Computed values

| Compound | Symmetry | Method | Molar heat capacity at constant volume at 50 K [J/(mol K)] | Molar heat capacity at constant volume at 100 K [J/(mol K)] | Molar heat capacity at constant volume at 200 K [J/(mol K)] | Molar heat capacity at constant volume at 298 K [J/(mol K)] | Molar heat capacity at constant volume at 600 K [J/(mol K)] | Molar heat capacity at constant volume at 1000 K [J/(mol K)] | lab value |
|---|---|---|---|---|---|---|---|---|---|
| orthorhombic Sn₂CaO₃ | Pnma, no. 62 | r2SCAN+rVV10 | 29.4 | 64.2 | 106.8 | 126.0 | 142.8 | 147.0 | - |
| AgCu2SbSe4 | I-42m | r2SCAN meta-GGA | 87.2 | 148.8 | 184.0 | 192.0 | 197.6 | 199.2 | - |
| orthorhombic Nb₅B₆ | Cmmm, no. 65 | r2SCAN meta-GGA | 11 | 60 | 143 | 194 | 249 | 265 | - |
| monoclinic La₂NI₃ | C2/m, no. 12 | r2SCAN+rVV10 | 70.8 | 109.8 | 133.8 | 141.6 | 147.6 | 148.8 | - |
| rhombohedral BaMgS₂O₈ | R3̄, no. 148 | r2SCAN meta-GGA | 38 | 92 | 156 | 196 | 257 | 281 | - |
| rhombohedral Bi₂PbPo₂S₂ | R3̄m, no. 166 | r2SCAN+rVV10 | 100.8 | 145.6 | 165.9 | 170.8 | 173.6 | 174.3 | - |
| AgGaSnS4 | I-4 | r2SCAN+rVV10 | 53.9 | 96.6 | 142.1 | 158.2 | 170.1 | 172.9 | - |
| vacancy-ordered double perovskite Cs₂TeCl₆ | - | r2SCAN+rVV10 | 111.6 | 171.0 | 207.0 | 216.0 | 222.3 | 224.1 | - |
| IrO2 | Pa-3 | r2SCAN meta-GGA | 4.8 | 16.8 | 37.5 | 51.6 | 67.5 | 72.0 | IrO2 (P42/mnm): heat capacity 57.3 J/(mol K) (298 K) |
| trigonal Pd₂₅Ge₉ | P3̄, no. 147 | r2SCAN meta-GGA | 316 | 609 | 775 | 813 | 840 | 843 | - |
| hexagonal CuEuP | P6₃/mmc, no. 194 | r2SCAN meta-GGA | 24.3 | 48.6 | 65.4 | 70.2 | 73.5 | 74.4 | - |
| orthorhombic Y₂O₂Te | Fddd, no. 70 | r2SCAN meta-GGA | 28.5 | 60.0 | 94.5 | 108.5 | 120.0 | 123.0 | - |